Calculated properties

half-Heusler LiMgBi (F-43m) by PBE -> cell volume V (Z = 4) 316.9 Å³, volume per atom 26.41 Å³
Co-Al compound Co₂Al₃ (P3̄m1) by SevenNet-l3i5 (machine-learned potential) -> cell volume V 68.42 Å³, number of atoms in the cell 5
Al₃P₂As (I4̄m2) by SCAN -> cell volume V (12 atoms) 254.7 Å³, volume per atom 21.22 Å³
Y₂CuSi₃ (yttrium copper silicide) (Imm2) by r2SCAN -> cell volume V 224.3 Å³, number of formula units Z 2
TlBi₈In₂RhTa₄O₂₈ (P1) by HSE06 -> cell volume V 633.2 Å³, number of formula units Z 1, volume per atom 14.39 Å³
GaAl₃N₃Sb (Cm) by PBEsol -> cell volume V 250.5 Å³, number of atoms in the cell 16
SrMgPdGe₂ (strontium magnesium palladium germanide) (I4̄m2) by TM -> cell volume V 203.0 Å³, number of atoms in the cell 10, volume per atom 20.30 Å³
Ag-Au-Sn compound Ag₄Au₄Sn (I4/mmm) by r2SCAN+rVV10 -> cell volume V 318.4 Å³, number of atoms in the cell 18
Y-Ni-Ga compound YNiGa₂ (Cmmm) by r2SCAN -> cell volume V 285.0 Å³, number of atoms in the cell 16
Lu2PBi (R-3m) by PBEsol -> cell volume V (hexagonal axes, Z = 3) 289.2 Å³
Ru₂WO₆ (ruthenium tungsten oxide) (Pbcn) by r2SCAN -> cell volume V (Z = 4) 377.3 Å³
Rb₂PaTaO₆ (rubidium protactinium tantalum oxide) (P4mm) by r2SCAN -> cell volume V 152.4 Å³, number of formula units Z 1
Ag-Zn-In-Ga compound Ag₂Zn₂InGa (Pm) by r2SCAN -> cell volume V 106.3 Å³, number of atoms in the cell 6
Co₃Si (cobalt silicide) (Cmcm) by PBEsol -> cell volume V (16 atoms) 165.3 Å³
gallium nitride (R3m) by Tersoff (force field) -> cell volume V (hexagonal axes) 341.4 Å³, number of atoms in the cell 30, volume per atom 11.38 Å³
ScAu₂Si₂ (scandium gold silicide) (I4/mmm) by HISS -> cell volume V (10 atoms) 173.6 Å³, volume per atom 17.36 Å³
Cu2Be2GeO5 (P-1) by r2SCAN -> cell volume V (40 atoms) 420.4 Å³, volume per atom 10.51 Å³
Ca4NiPt4Ag (Pmmm) by r2SCAN -> cell volume V (Z = 1) 207.9 Å³
Ca-Pt-Sn compound CaPt₂Sn₂ (P4/nmm) by r2SCAN -> cell volume V (10 atoms) 223.4 Å³
SrCoAsO₆ (P312) by r2SCAN+rVV10 -> cell volume V 109.8 Å³, number of atoms in the cell 9, volume per atom 12.20 Å³
CH₄N₂Te (P4/nmm) by rev-vdW-DF2 -> cell volume V (16 atoms) 215.9 Å³
CuGaTeS (I2₁2₁2₁) by HSEsol -> cell volume V (16 atoms) 356.0 Å³
Ag4Al3 (I4mm) by r2SCAN -> cell volume V 232.6 Å³, number of formula units Z 2
Sr-In compound SrIn₈ (I4/mmm) by r2SCAN -> cell volume V (Z = 2) 493.6 Å³